Computed values

| Crystal | Symmetry | Functional | Result |
|---|---|---|---|
| Na2MgZrS4 | P2/m | HSE06 | calculated least direct gap 1.99 eV; calculated band gap with spin-orbit coupling 1.97 eV |
| TiSnCl6 | C2/m | r²SCAN+rVV10 | calculated least direct gap 1.08 eV; calculated band gap with spin-orbit coupling 1.02 eV |
| SrNi2(AsO4)2 | R-3 | r²SCAN+U | calculated least direct gap 3.71 eV |
| SnGeSi2 | I-42d | HSE06 | calculated least direct gap 1.21 eV |
| Ca5Pb2O8 | Immm | HSE06 | calculated least direct gap 3.00 eV; density 5.36 g/cm³; energy above competing phases 69 meV/atom |
| benitoite-type KCaP3O9 | - | HSE06 | calculated least direct gap 7.20 eV; calculated band gap with spin-orbit coupling 7.04 eV |
| Cs2AgZn2F7 | I4/mmm | HSE06 | calculated least direct gap 5.17 eV; calculated band gap with spin-orbit coupling 4.96 eV; calculated least direct gap with spin-orbit coupling 4.99 eV |
| C48H20Cl4 | P-1 | HSE06 | calculated least direct gap 2.76 eV; calculated band gap with spin-orbit coupling 2.67 eV |
| C20H8NiS12 | P-1 | HSE06 | calculated least direct gap 0.14 eV; calculated band gap with spin-orbit coupling 0.12 eV; calculated least direct gap with spin-orbit coupling 0.14 eV |
| NiCr2Te2 | Ibam | HSE06 | calculated least direct gap 0.37 eV |
| La2OSeF2 | P63/m | HSE06 | calculated least direct gap 3.59 eV; calculated band gap with spin-orbit coupling 3.49 eV |
| NaTl2InCl6 | I4/m | r²SCAN+rVV10 | calculated least direct gap 4.16 eV; calculated band gap with spin-orbit coupling 3.85 eV |